Computed values

According to PET-OMAD-S (machine-learned potential), Al5GaSb6 in Pmm2 has a lowest zone-center optical phonon frequency (negative if imaginary) of 44.38 cm⁻¹, an average linear thermal expansion coefficient at 300 K of 3.106 10⁻⁶/K, a Gruneisen gamma at 300 K of 0.353, an isobaric heat capacity at 300 K of 275.2 J/(mol K) and an entropy S at T = 298.15 K of 408.5 J/(mol K).
According to DFT-r2SCAN, Ge3TiO8 in P2/m has a lowest zone-center optical phonon frequency (negative if imaginary) of 129.9 cm⁻¹, an average linear thermal expansion coefficient at 300 K of 5.360 10⁻⁶/K, a Gruneisen gamma at 300 K of 1.303, an isobaric heat capacity at 300 K of 208.9 J/(mol K) and an entropy S at T = 298.15 K of 171.7 J/(mol K).
According to DFT-PBEsol, Al2CoRh in Fm-3m has a lowest zone-center optical phonon frequency (negative if imaginary) of 220.1 cm⁻¹, an average linear thermal expansion coefficient at 300 K of 8.972 10⁻⁶/K, a Gruneisen gamma at 300 K of 1.820, an isobaric heat capacity at 300 K of 89.72 J/(mol K) and an entropy S at T = 298.15 K of 94.12 J/(mol K).
According to DFT-r2SCAN, Al2Ga3InN6 in Pmm2 has a lowest zone-center optical phonon frequency (negative if imaginary) of 100.0 cm⁻¹, an average linear thermal expansion coefficient at 300 K of 3.388 10⁻⁶/K, a Gruneisen gamma at 300 K of 0.793, an isobaric heat capacity at 300 K of 205.1 J/(mol K) and an entropy S at T = 298.15 K of 183.4 J/(mol K).
At the DFT-PBEsol level, WGeSi in I4mm shows a lowest zone-center optical phonon frequency (negative if imaginary) of 185.6 cm⁻¹, an average linear thermal expansion coefficient at 300 K of 7.527 10⁻⁶/K, a CTE perpendicular to c at 300 K of 6.601 10⁻⁶/K, a c-axis coefficient of thermal expansion (CTE) at 300 K of 9.377 10⁻⁶/K, a Gruneisen gamma at 300 K of 1.794 and an isobaric heat capacity at 300 K of 68.58 J/(mol K).
According to DFT-PBEsol, HgCu2SiS4 in I-42m has a lowest zone-center optical phonon frequency (negative if imaginary) of 44.19 cm⁻¹, an average linear thermal expansion coefficient at 300 K of 7.553 10⁻⁶/K, a Gruneisen gamma at 300 K of 0.977, an isobaric heat capacity at 300 K of 178.48 J/(mol K) and an entropy S at T = 298.15 K of 252.72 J/(mol K).
At the PET-OMAD-S (machine-learned potential) level, PtIr in Pmmn shows a lowest zone-center optical phonon frequency (negative if imaginary) of 95.77 cm⁻¹, an average linear thermal expansion coefficient at 300 K of 7.106 10⁻⁶/K, a Gruneisen gamma at 300 K of 2.338, an isobaric heat capacity at 300 K of 48.68 J/(mol K) and an entropy S at T = 298.15 K of 72.64 J/(mol K).
According to DFT-r2SCAN, silver antimonate (AgSbO3) in C2/m has a lowest zone-center optical phonon frequency (negative if imaginary) of 63.16 cm⁻¹, an average linear thermal expansion coefficient at 300 K of 6.939 10⁻⁶/K, a Gruneisen gamma at 300 K of 0.837, an isobaric heat capacity at 300 K of 96.75 J/(mol K) and an entropy S at T = 298.15 K of 117.25 J/(mol K).
According to DFT-r2SCAN, Al2InSbAs2 in P3m1 has a lowest zone-center optical phonon frequency (negative if imaginary) of 48.55 cm⁻¹, an average linear thermal expansion coefficient at 300 K of 4.761 10⁻⁶/K, a CTE perpendicular to c at 300 K of 4.850 10⁻⁶/K, a c-axis coefficient of thermal expansion (CTE) at 300 K of 4.585 10⁻⁶/K, a Gruneisen gamma at 300 K of 0.624 and an isobaric heat capacity at 300 K of 137.58 J/(mol K).
According to DFT-PBEsol, ordered In0.25Al0.75Sb in P-4m2 has a lowest zone-center optical phonon frequency (negative if imaginary) of 41.39 cm⁻¹, an average linear thermal expansion coefficient at 300 K of 4.270 10⁻⁶/K, a Gruneisen gamma at 300 K of 0.518, an isobaric heat capacity at 300 K of 46.42 J/(mol K) and an entropy S at T = 298.15 K of 72.06 J/(mol K).
According to DFT-PBEsol, aluminum thiophosphate (AlPS4) in I-4 has a lowest zone-center optical phonon frequency (negative if imaginary) of 101.3 cm⁻¹, an average electronic part of the relative permittivity of 5.457, an average linear thermal expansion coefficient at 300 K of 12.19 10⁻⁶/K, a Gruneisen gamma at 300 K of 0.548, an isobaric heat capacity at 300 K of 125.46 J/(mol K) and an entropy S at T = 298.15 K of 150.24 J/(mol K).
According to DFT-PBEsol, rubidium iodide (RbI) in P6_3/mmc has a lowest zone-center optical phonon frequency (negative if imaginary) of 47.63 cm⁻¹, an average linear thermal expansion coefficient at 300 K of 41.73 10⁻⁶/K, a CTE perpendicular to c at 300 K of 42.06 10⁻⁶/K, a c-axis coefficient of thermal expansion (CTE) at 300 K of 41.06 10⁻⁶/K, a Gruneisen gamma at 300 K of 1.609 and an isobaric heat capacity at 300 K of 52.54 J/(mol K). In experiments on RbI (Fm-3m), the linear thermal expansion coefficient is 39.2 10⁻⁶/K (283 K), the linear thermal expansion coefficient is 42 10⁻⁶/K (300 K) and the heat capacity is 51.6 J/(mol K) (283 K). In experiments on RbI (NaCl structure, Fm-3m), the Grüneisen parameter is 1.56 (from thermal data). In experiments on RbI (NaCl type, Fm-3m), the linear thermal expansion coefficient is 42 10⁻⁶/K.
According to PET-OMAD-S (machine-learned potential), antiperovskite SnCa3O in Pm-3m has a lowest zone-center optical phonon frequency (negative if imaginary) of 122.1 cm⁻¹, an average linear thermal expansion coefficient at 300 K of 16.16 10⁻⁶/K, a Gruneisen gamma at 300 K of 1.610, an isobaric heat capacity at 300 K of 117.90 J/(mol K) and an entropy S at T = 298.15 K of 155.65 J/(mol K).
According to DFT-r2SCAN, GaCuBeSe3 in Cm has a lowest zone-center optical phonon frequency (negative if imaginary) of 69.56 cm⁻¹, an average linear thermal expansion coefficient at 300 K of 8.560 10⁻⁶/K, a Gruneisen gamma at 300 K of 1.009, an isobaric heat capacity at 300 K of 135.96 J/(mol K) and an entropy S at T = 298.15 K of 188.34 J/(mol K).
According to DFT-PBEsol, Al2SiSe in I-42d has a lowest zone-center optical phonon frequency (negative if imaginary) of 87.57 cm⁻¹, an average linear thermal expansion coefficient at 300 K of 3.617 10⁻⁶/K, a Gruneisen gamma at 300 K of 0.441, an isobaric heat capacity at 300 K of 87.40 J/(mol K) and an entropy S at T = 298.15 K of 110.00 J/(mol K).
At the DFT-PBEsol level, AlIrRuTa in Pmmm shows a lowest zone-center optical phonon frequency (negative if imaginary) of 87.92 cm⁻¹, an average linear thermal expansion coefficient at 300 K of 7.724 10⁻⁶/K, a Gruneisen gamma at 300 K of 2.270, an isobaric heat capacity at 300 K of 95.80 J/(mol K) and an entropy S at T = 298.15 K of 134.96 J/(mol K).